formula; symmetry; system; theory; remark; result
orthorhombic SrGaBi; Pnma; -; r²SCAN+rVV10; -; "plasma frequency 1.10 eV; root-mean-square Fermi velocity 4.37 ×10⁵ m/s; ρλ 198 ×10⁻¹⁶ Ω m²; minimum plasma frequency 0.65 eV; largest principal plasma frequency 1.58 eV; resistivity–mean free path product along the best axis 104 ×10⁻¹⁶ Ω m²"
Fm-3m TiC(100) on Fm-3m MgO(100); -; -; r²SCAN+rVV10 with HSE06 band edges; this method failed a lab check: a barrier's change between two metals on one substrate; "barrier height ΦBn 3.27 eV; barrier height ΦBp 3.43 eV"
Ba4Se3S; R-3m; electrons; HSE06 + SOC; -; "300 K Seebeck coefficient when doped to 1e+18 carriers per cubic centimeter -494 uV/K; 300 K Seebeck coefficient when doped to 1e+19 carriers per cubic centimeter -298 uV/K; 300 K Seebeck coefficient when doped to 1e+20 carriers per cubic centimeter -124 uV/K"
MgZnSeS; R3m; F on S's site, in the growth that favours it most; r²SCAN with HSE06 band edges; further charges may be stable; formation energy with the Fermi level at midgap 1.23 eV
rhombohedral ZnH3CPO4; R-3; -; DFT-HSE06; -; theoretical bandgap 6.71 eV
bixbyite In2O3; Ia-3; Zn on In's site next to interstitial H; DFT-HSE06; -; "pair binding energy for (Zn_In–H_i)^• formed from Zn_In^× + H_i^• (isolated defects minus complex) 0.47 eV; pair binding energy for (Zn_In–H_i)^× formed from Zn_In′ + H_i^• (isolated defects minus complex) 0.86 eV"
tetragonal Pd5Pt3Si4; I-42m; -; DFT-r2SCAN; -; mean atomic volume 15.3 Å^3/atom
rhombohedral ordered Rb2.5Li0.5Sb0.5As0.5; R3m; -; DFT-r2SCAN; -; mean atomic volume 39.4 Å^3/atom
trigonal BaV2SbO8; P-3; -; r²SCAN+U; -; "⟨q_Bader⟩(Ba) 1.69 e; ⟨q_Bader⟩(V) 2.23 e; ⟨q_Bader⟩(Sb) 2.89 e; ⟨q_Bader⟩(O) -1.13 e"
CaRuN3; P2/m; -; DFT-r2SCAN; -; "reflectance at a wavelength of 450 nm 51 %; reflectance at a wavelength of 550 nm 55 %; reflectance at a wavelength of 633 nm 58 %; reflectance at a wavelength of 650 nm 57 %"
Mg3Nb2O8; Cmce; Sm on Mg's site, site 8e at 0.25 0.13 0.25; DFT-HSE06; 4f levels left out; "E(+/0) - E_VBM 4.94 eV; E_CBM - E(+/0) 1.17 eV"
orthorhombic Ba4Mn2O7; Cmce; -; r²SCAN+U; -; "Pugh ratio (K/G) 2.01; longitudinal wave velocity 5.11 km s⁻¹; shear sound velocity 2.79 km s⁻¹; vm 3.11 km s⁻¹; θD 366 K; minimum phonon thermal conductivity 0.92 W m-1 K-1"